1. K2PbVCl8 (P2/m): r²SCAN+U+rVV10 electron effective mass me* at 7° from a 2.4 m₀, effective mass of electrons at an angle of 7° to the normal of the ab plane 4.6 m₀
2. monoclinic sodium lithium lead fluoride (NaLi₂PbF₈) (No. 10): r²SCAN electron effective mass me* along the a direction 1.4 m₀
3. rhombohedral RbBrO₃ (rubidium bromate) (No. 160): r²SCAN electron mass m* in the basal (ab) plane 0.89 m₀, effective electron mass in the c direction 0.85 m₀
4. K2AgMgBr5 (Cmc21): r²SCAN+rVV10 electron effective mass me* along the a direction 0.33 m₀, me*[010] 0.43 m₀, effective electron mass in the c direction 0.45 m₀
5. monoclinic Cl₈H₂MnPb (No. 12): r²SCAN+U+rVV10 electron m* at 5° relative to [101̄] 39 m₀
6. tetragonal rubidium thallium tin bromide (RbTlSnBr₄) (No. 107): r²SCAN+rVV10 electron mass m* in the basal (ab) plane 0.18 m₀, effective electron mass in the c direction 25 m₀
7. orthorhombic lanthanum gold oxide (LaAuO₃) (No. 57): r²SCAN effective electron mass in the c direction 1.5 m₀, electron effective mass me* along the a direction 5.3 m₀, me*[010] 17 m₀
8. rhombohedral PbTiO₃ (PTO) (No. 167): r²SCAN electron mass m* in the basal (ab) plane 0.77 m₀, effective electron mass in the c direction 0.76 m₀